Calculated properties

TiCu2Ag6 in Immm, No. 71 / r2SCAN (remark: another spin order may be lower) / magnetic moment 1.78 μB/formula unit
RuAg in Cmmm, No. 65 / AM05 (remark: doubtful) / magnetic moment 0.00 μB/formula unit
NaSr11Ti8V4N24 in P4mm, No. 99 / PBEsol (remark: the magnetic order is undecided) / magnetic moment 0.00 μB/formula unit
Sr2HfRuO6 in C2/m, No. 12 / MS2 (remark: another spin order may be lower) / magnetic moment 2.00 μB/formula unit
perovskite RbVF3 / r2SCAN+rVV10 / magnetic moment 0.00 μB/formula unit
hausmannite (manganese(II,III) oxide) / BEEF-vdW (remark: in its own antiferromagnetic order) / magnetic moment 0.00 μB/formula unit
ScCu2Ge2 in I4/mmm, No. 139 / r2SCAN / magnetic moment 0.00 μB/formula unit
Zn3P2S8 in P-4n2, No. 118 / r2SCAN+rVV10 / magnetic moment 0.00 μB/formula unit
NaAlSeS in C2/c, No. 15 / r2SCAN / magnetic moment 0.00 μB/formula unit
KCrOsO6 in P312, No. 149 / SCAN (remark: other calculations of this phase find no net moment) / magnetic moment 3.00 μB/formula unit
Li2CrO2F in C2/m, No. 12 / PBE+U / magnetic moment 0.00 μB/formula unit
Mn3Ni in Pm-3m, No. 221 / PBEsol (remark: not the ground state) / magnetic moment 0.00 μB/formula unit
V3Se4 in P-1 / PBEsol / magnetic moment 0.00 μB/formula unit
Ba4Ta6O13 in I4/mmm, No. 139 / r2SCAN / magnetic moment 0.00 μB/formula unit
BiAsS3 in P-3m1, No. 164 / r2SCAN+rVV10 / magnetic moment 0.00 μB/formula unit
Cu2CrGeSe4 in Pmn21 / r2SCAN (remark: another spin order may be lower) / magnetic moment 4.0 μB/formula unit